DFT (PBE) gives Mn2Cu3Ni3 in No. 115 a unit cell volume of 95.56 Å³, a number of formula units Z of 1 and a volume per atom of 11.95 Å³.
DFT (PBEsol) predicts that TmPd2Si2 in No. 139 has a unit cell volume of 166.2 Å³, a number of formula units Z of 2 and a volume per atom of 16.62 Å³.
r2SCAN+rVV10 gives FePS4 in P-42m a unit cell volume (Z = 1) of 131.0 Å³.
HSE06+D3 predicts that hexagonal boron nitride has a unit cell volume of 35.84 Å³, a number of atoms in the cell of 4 and a volume per atom of 8.960 Å³.
DFT (PBEsol) predicts that HfAg5 in P4/mmm has a unit cell volume of 104.0 Å³ and a number of atoms in the cell of 6.
DFT (PBEsol) gives Ni4Mo3WS16 in C2 a unit cell volume of 757.1 Å³ and a number of atoms in the cell of 48.
r2SCAN+rVV10 gives Hf3NiIr2Cu3Al3 in Imm2 a unit cell volume (24 atoms) of 354.1 Å³.
MACE-MPA-0+D3(BJ) (machine-learned potential) predicts that Al2B2N2AsP in Pmm2 (remark: doubtful: it relaxed to a cell whose proportions differ from the given one's by over 8%) has a unit cell volume (Z = 1) of 105.8 Å³ and a volume per atom of 13.23 Å³.